Computed values

r2SCAN+rVV10 predicts that CNb (P-6m2) has a cell volume (Z = 1) of 23.09 Å³.

DFT-r2SCAN predicts that Ge2W (P6_222) has a volume of the conventional unit cell (Z = 3) of 135.6 Å³.

PET-OMat-S (machine-learned potential) predicts that BiHgSbSn (I2_12_12_1) has a unit-cell volume (16 atoms) of 612.9 Å³.

r2SCAN+rVV10 gives FH3KO4P (P1) a cell volume of 119.2 Å³, a number of formula units Z of 1 and a volume per atom of 11.92 Å³.

HSE06+D3 gives rhombohedral S (R-3) a unit cell volume (hexagonal axes, 18 atoms) of 467.5 Å³ and a volume per atom of 25.97 Å³.

r2SCAN+rVV10 predicts that In4GeTe4 (I-43m) has a unit cell volume of 1953 Å³ and a number of formula units Z of 6.

DFT-r2SCAN predicts that B4N2PAs (P3m1) has a unit-cell volume of 74.10 Å³ and a number of formula units Z of 1.

DFT-r2SCAN predicts that Ca10O25V6 (P-6) has a unit cell volume (Z = 1) of 587.5 Å³.

DFT-r2SCAN gives Co2F9I5IrP3 (C2) a unit cell volume of 2134 Å³ and a number of atoms in the cell of 80.

DFT-HSE06 predicts that Rh4RuV (P2/m) has a unit cell volume of 79.87 Å³ and a number of formula units Z of 1.

DFT-r2SCAN predicts that LaMg11Pt (C2/m) has a conventional cell volume of 586.0 Å³ and a number of atoms in the cell of 26.

DFT-r2SCAN gives Ge3Pd4Pt4Si (I4mm) a volume of the unit cell of 376.5 Å³ and a number of atoms in the cell of 24.

DFT-PBE predicts that Fe4IrPb7 (Cm) has a cell volume (Z = 2) of 548.6 Å³.

SevenNet-l3i5 (machine-learned potential) predicts that ClFeN2Zr (F222) has a cell volume V (Z = 4) of 310.9 Å³.

MACE-MPA-0 (machine-learned potential) predicts that Mg2CdZn3S6 (P3m1) has a volume of the unit cell of 211.8 Å³ and a number of formula units Z of 1.

r2SCANh predicts that wurtzite-stannite Cu2GeS4Zn has a unit cell volume of 296.8 Å³ and a number of formula units Z of 2.

DFT-PBEsol gives CoInLaY (Cmc2_1) a cell volume (16 atoms) of 387.4 Å³.

r2SCAN+rVV10 predicts that Cs2K (I4/mmm) has a volume of the conventional unit cell (Z = 2) of 616.4 Å³ and a volume per atom of 102.7 Å³.

DFT-r2SCAN gives O6SnTeZn (P-31c) a unit cell volume of 209.9 Å³ and a number of atoms in the cell of 18.

SevenNet-l3i5 (machine-learned potential) predicts that LaScNb2O8 (I-4) has a unit cell volume of 310.2 Å³ and a number of formula units Z of 2.

SevenNet-l3i5 (machine-learned potential) predicts that GdPd2P2 (I4/mmm) has a unit-cell volume of 169.0 Å³, a number of atoms in the cell of 10 and a volume per atom of 16.90 Å³.

DFT-r2SCAN predicts that GdVO4 (I41/amd) has a unit cell volume (24 atoms) of 330.7 Å³ and a volume per atom of 13.78 Å³.

MACE-MPA-0 (machine-learned potential) predicts that CuLi2Sb (Fm-3m) has a conventional cell volume (Z = 4) of 256.0 Å³.

PET-OMat-S (machine-learned potential) gives IrCoNiAl (F-43m) a cell volume V (Z = 4) of 199.8 Å³.